Computed values

## intermetallic Ca₂Rh₃Li in #166
r²SCAN results
magnetic moment per formula unit: 0.99 μB

## rubidium gold telluride Rb₂Au₃Te₃ in #189
r2SCAN+rVV10 results
total magnetic moment: 0.00 μB per formula unit

## actinium palladium germanide AcPdGe₂ in #71
r²SCAN results
magnetic moment: 0.00 μB/formula unit

## H₂₂Si₁₂C₄O₂₁ in #146
r2SCAN+rVV10 results
total spin moment per formula unit: 0.00 μB

## magnesium sulfide MgS in #216
r2SCAN+rVV10 results
net moment per formula unit: 0.00 μB

## intermetallic NdMg₄Pt₃In in #38
r²SCAN results
remark: 4f moments left out
magnetic moment: 0.00 μB/formula unit

## lead vanadium chloride Pb₃VCl₈ in #21
r2SCAN+U+rVV10 results
net moment: 3.0 μB per formula unit

## intermetallic Tb₅NiBi₂ in #62
r²SCAN results
remark: 4f moments left out
net magnetic moment per formula unit: 1.03 μB